formula & symmetry & functional & remark & energy of mixing from AgSe2O5 and CuSe2O5 in the C2/c structure [meV/atom] \\
\hline
CuAgSe4O10 & P-1 & HSE06+D3(BJ) & doubtful: it includes the strain energy of another functional's geometry & -12.88 \\